Computed values

Q: What does r²SCAN give for monoclinic bismuth copper oxide Bi5Cu2O12 [C2/m]?
A: The cell volume V (38 atoms) is 508.4 Å³ and the volume per atom is 13.38 Å³.

Q: What does r²SCAN+D4 give for hexagonal Ga1 In1 S1 Se1 [P-6m2]?
A: The unit cell volume is 204.5 Å³, the number of formula units Z is 2 and the volume per atom is 25.56 Å³.

Task: estimate the GFN1-xTB (tight binding) result for GeSi4 [Imm2].
Answer: cell volume 448.9 Å³, number of formula units Z 4 and volume per atom 22.44 Å³

Task: estimate the r²SCAN+U+rVV10 result for NiSO4 [Cmcm].
Answer: volume of the unit cell (Z = 4) 252.7 Å³ and volume per atom 10.53 Å³